TeO2 [#19] / r²SCAN+rVV10 / density: 5.84 g/cm³ / energy above competing phases: -60 meV/atom / cohesive energy: 3.85 eV/atom; vs observed: TeO2 (P41212): cohesive energy 3.57 eV per atom (heats of formation); TeO2 (α, P41212): density 6.02 g/cm³
TaSbO4 [#15] / r²SCAN / density-of-states mass of the electrons: 0.87 mₑ / electron mass in the lightest direction: 0.34 mₑ / electron mass in the heaviest direction: 5.82 mₑ / electrons' distance to the next band at their edge: 0.84 eV / density-of-states mass of the holes: 0.94 mₑ / hole mass in the lightest direction: 0.32 mₑ
NiPtGe2 [#31], (100)-oriented surface, slab thickness = 3.6 Å / GGA-PBEsol / mean distance to the nearest neighbour: 2.461 Å / distance between the film's outermost nuclei: 2.784 Å / shortest distance between two atoms: 2.461 Å
Fe2O3H3Cl [#166] / r²SCAN / largest atomic moment: 3.46 μB / magnetisation: 0.00 T / lead of parallel spins over the best other order: -51 meV per magnetic atom